Calculated properties

In the lab, CeNi5 (P6/mmm) shows a Sommerfeld coefficient of 40.02 mJ/(mol K²) (low-temperature value) and a density of 8.75 g/cm³ (CaCu5 type, X-ray density from lattice constants).
Task: estimate the DFT (r2SCAN) result for CeNi5 in P6/mmm.
Answer: energy above hull 0.0 meV/atom, cohesive energy 4.84 eV/atom, states at Fermi level 0.83 per eV per atom, unenhanced Sommerfeld coefficient 11.70 mJ/(mol K²) and density 8.96 g/cm³

Measurements on Zn2SiO4 (R-3) find a standard entropy of 131 J/(mol K) (trigonal) and a heat capacity of 29.118 cal/(mol K) (willemite, 298 K).
Task: estimate the harmonic phonons in HSE06 (as a correction to r2SCAN's) result for Zn2SiO4 in R-3.
Answer: vibrational entropy at 298 K by HSE06 127.4 J/(mol K), harmonic heat capacity at 298 K by HSE06 122.5 J/(mol K), ratio of the lowest phonon gap's upper edge to its lower (1 if there is no gap) by HSE06 1.16, highest phonon at Γ without the LO shift by HSE06 981 cm⁻¹, most imaginary phonon (negative, or 0 if there is none) by HSE06 0 cm⁻¹ and lowest optical phonon at Γ (negative if imaginary) by HSE06 78 cm⁻¹

Q: What does DFT (r2SCAN) give for BiCe2ON in I-4m2, tetragonal?
A: The energy above hull is 0.0 meV/atom, the cohesive energy is 5.75 eV/atom, the states at Fermi level is 0.45 per eV per atom, the unenhanced Sommerfeld coefficient is 5.30 mJ/(mol K²), the density is 8.09 g/cm³ and the formation energy with spin-orbit coupling is -2.194 eV/atom.

Task: estimate the a learned potential, harmonic, on a structure that the potential relaxed and DFT didn't result for Fe3CrV4O16 in P2/m.
Answer: ratio of the lowest phonon gap's upper edge to its lower (1 if there is no gap) by a learned potential 1.18, zero-point energy by a learned potential 76.4 meV per atom and vibrational entropy at 298 K by a learned potential 403 J/(mol K)